Calculated properties

Within r2SCAN, Na₂CeS₃ (C2/m, no. 12) is found to have an electron DOS effective mass of 27 m₀, an effective density of states in the conduction band at 300 K of 3.5e+21 cm⁻³, an energy separation to the next conduction band of 0.00 eV, a m_h* of 4.3 m₀, a density-of-states mass m_d* for holes of 12 m₀ and a N_v at 300 K of 1e+21 cm⁻³.
Rb₂(O₂)Br (C2/m, no. 12) was studied in r2SCAN+rVV10, where its electron DOS effective mass equals 35 m₀, its effective density of states in the conduction band at 300 K equals 5.2e+21 cm⁻³, its ΔE to next CB (same spin) equals 2.42 eV, its m_h* equals 8.5 m₀, its density-of-states mass m_d* for holes equals 8.6 m₀ and its N_v at 300 K equals 6.3e+20 cm⁻³.
Within r2SCAN+rVV10, RbGdTeSe (R3m) is found to have an electron DOS effective mass of 1.2 m₀, an effective density of states in the conduction band at 300 K of 3.2e+19 cm⁻³, a ΔE to next CB (same spin) of 0.18 eV, a m_h* of 0.72 m₀, a density-of-states mass m_d* for holes of 1.4 m₀ and a N_v at 300 K of 4.1e+19 cm⁻³.
beta-HfNI was studied in r2SCAN+rVV10, where its electron DOS effective mass equals 3.0 m₀, its effective density of states in the conduction band at 300 K equals 1.3e+20 cm⁻³, its energy separation to the next conduction band equals 1.34 eV, its m_h* equals 0.81 m₀, its density-of-states mass m_d* for holes equals 1.5 m₀ and its N_v at 300 K equals 4.8e+19 cm⁻³.
Within r2SCAN+rVV10, K₃AlAs₂ (P-1, no. 2) is found to have an electron DOS effective mass of 0.25 m₀, an effective density of states in the conduction band at 300 K of 3.2e+18 cm⁻³, an energy separation to the next conduction band of 0.63 eV, a m_h* of 4.6 m₀, a density-of-states mass m_d* for holes of 6.0 m₀ and a N_v at 300 K of 3.6e+20 cm⁻³.
Ba2GaSbO (P21/m) was studied in r2SCAN+rVV10, where its electron DOS effective mass equals 0.29 m₀, its effective density of states in the conduction band at 300 K equals 4e+18 cm⁻³, its energy separation to the next conduction band equals 0.39 eV, its m_h* equals 0.52 m₀, its density-of-states mass m_d* for holes equals 1.2 m₀ and its N_v at 300 K equals 3.4e+19 cm⁻³.
Within r2SCAN, CoGe (Pnma, no. 62) is found to have an electron DOS effective mass of 3.3 m₀, an effective density of states in the conduction band at 300 K of 1.5e+20 cm⁻³, a ΔE to next CB (same spin) of 0.30 eV, a m_h* of 0.52 m₀, a density-of-states mass m_d* for holes of 0.91 m₀ and a N_v at 300 K of 2.2e+19 cm⁻³.
Within r2SCAN, Na₅AlS₄ (P2₁/m, no. 11) is found to have an electron DOS effective mass of 0.32 m₀, an effective density of states in the conduction band at 300 K of 4.6e+18 cm⁻³, an energy separation to the next conduction band of 1.23 eV, a m_h* of 4.5 m₀, a density-of-states mass m_d* for holes of 5.8 m₀ and a N_v at 300 K of 3.5e+20 cm⁻³.
GaO (P41212) was studied in r2SCAN, where its electron DOS effective mass equals 2.2 m₀, its effective density of states in the conduction band at 300 K equals 8.2e+19 cm⁻³, its energy separation to the next conduction band equals 0.00 eV, its m_h* equals 7.8 m₀, its density-of-states mass m_d* for holes equals 17 m₀ and its N_v at 300 K equals 1.7e+21 cm⁻³.
RbURuO₆ (Imma, no. 74) was studied in r2SCAN, where its electron DOS effective mass equals 5.5 m₀, its effective density of states in the conduction band at 300 K equals 3.3e+20 cm⁻³, its ΔE to next CB (same spin) equals 0.09 eV, its m_h* equals 1.6 m₀, its density-of-states mass m_d* for holes equals 4.2 m₀ and its N_v at 300 K equals 2.2e+20 cm⁻³.
CdInSbSe (R3m, no. 160) was studied in r2SCAN+rVV10, where its electron DOS effective mass equals 0.040 m₀, its effective density of states in the conduction band at 300 K equals 2e+17 cm⁻³, its energy separation to the next conduction band equals 1.25 eV, its m_h* equals 0.36 m₀, its density-of-states mass m_d* for holes equals 0.89 m₀ and its N_v at 300 K equals 2.1e+19 cm⁻³.
Rb₆GeBr₈ (R-3, no. 148) was studied in r2SCAN+rVV10, where its electron DOS effective mass equals 6.7 m₀, its effective density of states in the conduction band at 300 K equals 4.4e+20 cm⁻³, its energy separation to the next conduction band equals 0.03 eV, its m_h* equals 13 m₀, its density-of-states mass m_d* for holes equals 7.2 m₀ and its N_v at 300 K equals 4.8e+20 cm⁻³.